According to r2SCAN + spin-orbit coupling, VCoRh₂ (space group P4/mmm) has a magnetic anisotropy constant of -1.80 MJ/m³, a magnetic anisotropy energy of -0.29 meV per magnetic atom and a spin magnetisation of 0.35 T. According to r2SCAN + spin-orbit coupling, CrRh₃ (space group P6₃/mmc) has a magnetic anisotropy constant of 0.45 MJ/m³ and a magnetic anisotropy energy of 0.15 meV per magnetic atom. According to r2SCAN + spin-orbit coupling, Mn₂Co₄GaAl (space group P4/mmm) has a magnetic anisotropy constant of 0.028 MJ/m³, a magnetic anisotropy energy of 0.0027 meV per magnetic atom and a spin magnetisation of 1.10 T. According to r2SCAN + spin-orbit coupling, Ta₂MoCo₉ (space group P4/mmm) has a magnetic anisotropy constant of -0.098 MJ/m³, a magnetic anisotropy energy of -0.0095 meV per magnetic atom and a spin magnetisation of 0.38 T.